Within r2SCAN+rVV10, K3LaSc2Te6 [C2/m] is found to have a volume of 34.2 Å³ per atom.

A native magnesium interstitial (Mg_i) in magnesium imide [P6/m] (in equilibrium with the phases into which the crystal would decompose) was studied in r2SCAN with HSE06 band edges, where its formation energy with Fermi level in mid gap equals 1.24 eV.

hafnium rhodium germanide (Hf4Rh7Ge6) [Im-3m] was studied in r2SCAN, where its field gradient Vzz (Hf) equals 42.1 ×10²¹ V/m², its field gradient's asymmetry (Hf) equals 0.00, its quadrupole coupling size (Hf) equals 3432 MHz, its highest NQR line (Hf) equals 736 MHz, its field gradient Vzz (Ge) equals 2.39 ×10²¹ V/m² and its field gradient's asymmetry (Ge) equals 0.00.

A gallium substitutional on hafnium (Ga_Hf) in CdI2-type hafnium disulfide (1 in 9) was studied in LDA (remark: doubtful: it includes the strain energy of another functional's geometry), where its substitution energy equals 4.49 eV.

beta-lithium vanadyl phosphate was studied in HSE06, where its sizes of the largest moments within atomic spheres (V) equals 0.72 μB.

NaLiO [P63/mmc] was studied in r2SCAN, where its formation energy equals -1.61 eV per atom.

rubidium holmium oxide (Rb3HoO3) [C2/m] was studied in r2SCAN, where its density equals 4.71 g/cm³ and its energy above competing phases equals 56 meV/atom.

A vanadium substitutional on terbium in TbSF [P4/nmm] (in the growth that favours it most) was studied in r2SCAN with HSE06 band edges, where its formation energy with Fermi level at valence band top (charge 0) equals 1.63 eV and its formation energy with Fermi level at valence band top (charge -1) equals 3.05 eV.

Within r2SCAN, the La-Sc-Ga compound La5Sc4Ga4 [I4/m] is found to have an electrons outside the atoms per formula unit of 0.24.

the Cr-Ir compound Cr5Ir [Cmmm] was studied in r2SCAN, where its mean Bader charge (Cr) equals 0.32 e and its mean Bader charge (Ir) equals -1.58 e.

VCrGeC [P-3m1] was studied in r2SCAN, where its field gradient Vzz (V) equals -1.28 ×10²¹ V/m², its field gradient's asymmetry (V) equals 0.00, its quadrupole coupling size (V) equals 1.60 MHz, its highest NQR line (V) equals 0.344 MHz, its field gradient Vzz (Cr) equals 0.26 ×10²¹ V/m² and its field gradient's asymmetry (Cr) equals 0.00.

Within PET-OMAD-S (machine-learned potential), TiNbCu2 [P4/mmm] is found to have an elastic constant C44 of 95.04 GPa, a Poisson's ratio (Hill average) of 0.347, a longitudinal speed of sound in a polycrystal of 5.202 km/s, a transverse speed of sound in a polycrystal of 2.519 km/s and an elastic Debye temperature of 349.5 K.